DFT results

Compound; Symmetry; Theory; Result
TiWS₂Se₂; #8; PBE+D3(BJ); "unit cell volume (12 atoms) 226.7 Å³; volume per atom 18.90 Å³"
AsSeCl; C2/m; rVV10; "unit cell volume 304.0 Å³; number of atoms in the cell 12"
Pb₃BiP₃O₁₂; #9; vdW-DF-cx; "unit cell volume 1116 Å³; number of atoms in the cell 76"
Ni₂La₃; #148; DFT (r2SCAN); unit cell volume (hexagonal axes, 45 atoms) 1141 Å³
Na2MnO2; P-3m1; DFT-PBEsol; "unit cell volume 70.78 Å³; number of atoms in the cell 5; volume per atom 14.16 Å³"
MoTiTaS₆; #156; HSE06+D3(BJ); "unit cell volume (9 atoms) 157.3 Å³; volume per atom 17.48 Å³"
AgNaBr₂; #156; PET-MAD-S 1.6 (machine-learned potential); "unit cell volume 302.6 Å³; number of atoms in the cell 12"
Ni₂CoGe₄; #166; MACE-MPA-0 (machine-learned potential); "unit cell volume (hexagonal axes) 310.5 Å³; number of atoms in the cell 21"
CuRh₂Ba; #166; hybrid DFT (HSE06); "unit cell volume (hexagonal axes) 271.3 Å³; number of formula units Z 3; volume per atom 22.61 Å³"
Sc₂Eu₃O₇; #36; DFT (r2SCAN); "unit cell volume 653.8 Å³; number of atoms in the cell 48"
Cr₃C; #71; DFT-PBEsol; "unit cell volume 80.32 Å³; number of atoms in the cell 8"
Ga₁₂AgY₃; #123; DFT (r2SCAN); unit cell volume (Z = 1) 301.1 Å³
W₈TiHf₃; #160; PET-OMat-S (machine-learned potential); "unit cell volume (hexagonal axes) 654.1 Å³; number of formula units Z 3"
Ca₄H₃F₅; #215; TM; "unit cell volume 160.2 Å³; number of formula units Z 1"
Be₅CaP₄; #164; PET-OMat-S (machine-learned potential); "unit cell volume 140.7 Å³; number of formula units Z 1"
ZnSn2GeO4; Cm; DFT-PBE; unit cell volume (16 atoms) 273.1 Å³